DFT (r2SCAN) predicts that SrNiAl4 in Cmcm has a quadrupole coupling size (Ni) of 5.05 MHz and a highest NQR line (Ni) of 2.73 MHz.
DFT (r2SCAN) predicts that ScPdSi in Pnma has a resistivity at 300 K of 72 μΩ cm.
DFT (r2SCAN) predicts that chalcopyrite TlCuS2 has a highest mode slope of 8.0 cm-1/GPa, a highest mode Gruneisen parameter of 1.77, a least Gruneisen parameter of modes from 50 cm-1 of -1.0 and a bulk modulus of 64 GPa.
DFT (PBEsol) gives Hf3Zr3TaN8 in R-3m a density of states within about 0.4 eV of the Fermi level of 0.285 states/eV per atom.
DFT (r2SCAN) predicts that NbAgAu4 in P4/mmm has a volume of 17 Å³ per atom.
r2SCAN+rVV10 gives K2AgAuTe2 in P-6m2 a volume of 31 Å³ per atom.
SCAN gives TaPt2Cu in Pmmm a density of states within about 0.2 eV of the Fermi level of 0.419 states/eV per atom and a mean Fermi velocity of 6.532 10⁵ m/s.
r2SCAN+rVV10 gives RbUSeS in R3m a field gradient Vzz (Rb) of -6.33 ×10²¹ V/m², a field gradient's asymmetry (Rb) of 0.00, a quadrupole coupling size (Rb) of 20.4 MHz, a highest NQR line (Rb) of 10.2 MHz, a field gradient Vzz (Se) of 0.98 ×10²¹ V/m² and a field gradient's asymmetry (Se) of 0.00.
DFT (r2SCAN) predicts that ordered Sc3.5In1.5N in I4/mmm has a volume of 19 Å³ per atom.
DFT (r2SCAN) gives La4IrPd in P21/m a reflectance (450 nm) of 42 %, a reflectance (550 nm) of 54 %, a reflectance (633 nm) of 60 % and a reflectance (650 nm) of 62 %.
DFT (PBEsol) predicts that V3Mn3C in Fd-3m has a net magnetic moment of 0.3 μB per atom.
Boltzmann equation in r2SCAN+U, with Ba's mass set to 40 gives BaCu2O4 in Fmmm (temperature: 300, mass of: Ba, mass: 40.0) a share of the lattice thermal conductivity that is tunnelling between modes at 300 K by the Boltzmann equation in r2SCAN+U, with one element's mass changed of 2.16 %, a share of the heat-carrying phonons' scattering that is by four-phonon collisions at 300 K by the Boltzmann equation in r2SCAN+U, with one element's mass changed of 10.1 %, a free path beyond which half of the heat is carried at 300 K by the Boltzmann equation in r2SCAN+U, with one element's mass changed of 20.3 nm, a lattice thermal conductivity along a at 300 K by the Boltzmann equation in r2SCAN+U, with one element's mass changed of 30.76 W/(m K), a lattice thermal conductivity along b at 300 K by the Boltzmann equation in r2SCAN+U, with one element's mass changed of 4.15 W/(m K) and a lattice thermal conductivity along c at 300 K by the Boltzmann equation in r2SCAN+U, with one element's mass changed of 6.26 W/(m K).